Computed values

formula	symmetry	theory	result
CePaSe3	Pnma	r2SCAN+rVV10	Pa–Se nearest-neighbor distance 2.92 Å; Ce–Se nearest-neighbor distance 2.97 Å
LaNiRhSbP	P4/nmm	DFT (r2SCAN)	Ni–P nearest-neighbor distance 2.24 Å; Rh–P nearest-neighbor distance 2.50 Å; Ni–Sb nearest-neighbor distance 2.60 Å; La–Rh nearest-neighbor distance 3.16 Å
Eu2BiS4	Pnma	DFT (r2SCAN)	Bi–S nearest-neighbor distance 2.65 Å; Eu–S nearest-neighbor distance 2.83 Å
Y5ScIn4	P4/mmm	DFT (r2SCAN)	Y–In nearest-neighbor distance 3.23 Å; Y–Sc nearest-neighbor distance 3.35 Å
LiSr3NbO6	R-3c	DFT (r2SCAN)	Nb–O nearest-neighbor distance 2.00 Å; Li–O nearest-neighbor distance 2.30 Å; Sr–O nearest-neighbor distance 2.48 Å
ε-tantalum nitride	P-62m	DFT (r2SCAN)	Ta–N nearest-neighbor distance 2.04 Å
CsAgBeF4	P21/m	DFT (r2SCAN)	Be–F nearest-neighbor distance 1.55 Å; Ag–F nearest-neighbor distance 2.36 Å; Cs–F nearest-neighbor distance 2.94 Å
MgMn3Br8	R-3m	r2SCAN+U+rVV10	Mg–Br nearest-neighbor distance 2.68 Å; Mn–Br nearest-neighbor distance 2.69 Å
ScNiCu2	I-4m2	DFT (r2SCAN)	Ni–Cu nearest-neighbor distance 2.64 Å; Sc–Cu nearest-neighbor distance 2.64 Å
pyrite-type PtSb2	Pa-3	DFT (r2SCAN)	Pt–Sb nearest-neighbor distance 2.70 Å
Ba2Au3In	Fmmm	DFT (r2SCAN)	Au–In nearest-neighbor distance 2.77 Å; Ba–Au nearest-neighbor distance 3.49 Å
Y5As4S	I4/m	DFT (r2SCAN)	Y–As nearest-neighbor distance 2.87 Å; Y–S nearest-neighbor distance 2.88 Å
NaB15	I212121	DFT (r2SCAN)	smallest boron–boron separation d_min 1.70 Å; Na–B nearest-neighbor distance 2.52 Å
Bi4HgS7	Cm	r2SCAN+rVV10	Hg–S nearest-neighbor distance 2.39 Å; Bi–S nearest-neighbor distance 2.62 Å
Mn2O3 (manganese sesquioxide)	C2/c	r2SCAN+U	Mn–O nearest-neighbor distance 1.88 Å
ZrNb2B6	P6/mmm	DFT (r2SCAN)	smallest boron–boron separation d_min 1.78 Å; Nb–B nearest-neighbor distance 2.47 Å; Zr–B nearest-neighbor distance 2.49 Å